Q: What does HSE06 give for Y4O4S3 (space group Amm2)?
A: The volume of the conventional unit cell is 370.0 Å³, the number of formula units Z is 2 and the volume per atom is 16.82 Å³.

Q: What does rigid-ion Morse (force field) give for alpha-quartz SiO2?
A: The volume of the conventional unit cell is 114.1 Å³ and the number of atoms in the cell is 9.

Q: What does r2SCAN+D4 give for CdHg4S5 (space group I-4m2)?
A: The volume of the conventional unit cell is 514.6 Å³, the number of formula units Z is 2 and the volume per atom is 25.73 Å³.

Q: What does r2SCAN give for β-GeTe?
A: The volume of the conventional unit cell (Z = 4) is 212.9 Å³.

Q: What does PET-OMat-S (machine-learned potential) give for MgCdHgSnO4 (space group Cm)?
A: The volume of the conventional unit cell (16 atoms) is 251.2 Å³.

Q: What does PBEsol give for AuBiS2 (space group Amm2)?
A: The volume of the conventional unit cell (8 atoms) is 170.1 Å³ and the volume per atom is 21.27 Å³.

Task: estimate the r2SCAN result for double perovskite Ba2InSbO6.
Answer: volume of the conventional unit cell 570.0 Å³, number of atoms in the cell 40 and volume per atom 14.25 Å³

Task: estimate the r2SCAN result for Ti4Co3Ni9 (space group P63/mmc).
Answer: volume of the conventional unit cell 367.0 Å³, number of formula units Z 2 and volume per atom 11.47 Å³